{"formula": "Au2SnBi", "sg": "Pm, #6", "xc": "r2SCAN", "energy above hull (E_hull) [meV atom⁻¹]": 44, "E_coh per atom [eV/atom]": 3.13, "electronic DOS g(E_F) [per eV per atom]": 0.43, "Sommerfeld parameter γ from the bare DOS at E_F [mJ/(mol K²)]": 4.08, "D_calc [g/cc]": 12.81, "ΔH_f (incl. SOC) [eV/atom]": 0.002}
{"formula": "Tb2Fe17N3", "sg": "R-3m, #166", "xc": "r2SCAN", "energy above hull (E_hull) [meV atom⁻¹]": 111, "electronic DOS g(E_F) [per eV per atom]": 0.41, "Sommerfeld parameter γ from the bare DOS at E_F [mJ/(mol K²)]": 21.3, "D_calc [g/cc]": 7.92, "net magnetic moment excluding 4f moments [μB per formula unit]": 44.35}
{"formula": "KPb2IrO6", "sg": "Pnnm, #58", "xc": "r2SCAN", "energy above hull (E_hull) [meV atom⁻¹]": 31, "E_coh per atom [eV/atom]": 4.23, "electronic DOS g(E_F) [per eV per atom]": 0.19, "Sommerfeld parameter γ from the bare DOS at E_F [mJ/(mol K²)]": 4.5, "D_calc [g/cc]": 8.23, "ΔH_f (incl. SOC) [eV/atom]": -1.115}
{"formula": "TaFe4Ni", "sg": "F-43m, #216", "xc": "r2SCAN", "energy above hull (E_hull) [meV atom⁻¹]": 130, "E_coh per atom [eV/atom]": 5.19, "electronic DOS g(E_F) [per eV per atom]": 0.46, "Sommerfeld parameter γ from the bare DOS at E_F [mJ/(mol K²)]": 6.42, "D_calc [g/cc]": 10.25, "ΔH_f (incl. SOC) [eV/atom]": 0.023}
{"formula": "Y2RuAl4Ge2", "sg": "I4/mmm, #139", "xc": "r2SCAN", "energy above hull (E_hull) [meV atom⁻¹]": 0.0, "E_coh per atom [eV/atom]": 4.82, "electronic DOS g(E_F) [per eV per atom]": 0.37, "Sommerfeld parameter γ from the bare DOS at E_F [mJ/(mol K²)]": 7.83, "D_calc [g/cc]": 5.11}
{"formula": "Pt2Sb", "sg": "Cmc2_1, #36", "xc": "r2SCAN", "energy above hull (E_hull) [meV atom⁻¹]": 57, "E_coh per atom [eV/atom]": 4.92, "electronic DOS g(E_F) [per eV per atom]": 0.46, "Sommerfeld parameter γ from the bare DOS at E_F [mJ/(mol K²)]": 3.27, "D_calc [g/cc]": 15.4, "ΔH_f (incl. SOC) [eV/atom]": -0.237}
{"formula": "Co2Sn5", "sg": "C2/c", "xc": "r2SCAN", "energy above hull (E_hull) [meV atom⁻¹]": 179, "E_coh per atom [eV/atom]": 3.50, "electronic DOS g(E_F) [per eV per atom]": 0.51, "Sommerfeld parameter γ from the bare DOS at E_F [mJ/(mol K²)]": 8.33, "D_calc [g/cc]": 8.46, "ΔH_f (incl. SOC) [eV/atom]": 0.181}
{"formula": "PdRh2Te6", "sg": "C2/m, #12", "xc": "r²SCAN+rVV10", "energy above hull (E_hull) [meV atom⁻¹]": 29, "E_coh per atom [eV/atom]": 3.86, "electronic DOS g(E_F) [per eV per atom]": 0.37, "Sommerfeld parameter γ from the bare DOS at E_F [mJ/(mol K²)]": 7.74, "D_calc [g/cc]": 8.15, "ΔH_f (incl. SOC) [eV/atom]": -0.400}
{"formula": "SrCa2GeN", "sg": "P4/mmm", "xc": "r2SCAN", "energy above hull (E_hull) [meV atom⁻¹]": 56, "E_coh per atom [eV/atom]": 3.71, "electronic DOS g(E_F) [per eV per atom]": 0.59, "Sommerfeld parameter γ from the bare DOS at E_F [mJ/(mol K²)]": 7.00, "D_calc [g/cc]": 3.55}
{"formula": "TiCrGe", "sg": "I4/mmm, #139", "xc": "r2SCAN", "energy above hull (E_hull) [meV atom⁻¹]": 2, "E_coh per atom [eV/atom]": 4.46, "electronic DOS g(E_F) [per eV per atom]": 0.51, "Sommerfeld parameter γ from the bare DOS at E_F [mJ/(mol K²)]": 3.63, "D_calc [g/cc]": 6.27}
{"formula": "Ta2WFe", "sg": "P4/mmm", "xc": "r2SCAN", "energy above hull (E_hull) [meV atom⁻¹]": 54, "E_coh per atom [eV/atom]": 7.18, "electronic DOS g(E_F) [per eV per atom]": 0.63, "Sommerfeld parameter γ from the bare DOS at E_F [mJ/(mol K²)]": 5.92, "D_calc [g/cc]": 15.88, "ΔH_f (incl. SOC) [eV/atom]": -0.050}
{"formula": "Pt2AgZn3", "sg": "P4/mmm", "xc": "r2SCAN", "energy above hull (E_hull) [meV atom⁻¹]": 36, "E_coh per atom [eV/atom]": 3.54, "electronic DOS g(E_F) [per eV per atom]": 0.23, "Sommerfeld parameter γ from the bare DOS at E_F [mJ/(mol K²)]": 3.30, "D_calc [g/cc]": 13.1, "ΔH_f (incl. SOC) [eV/atom]": -0.412}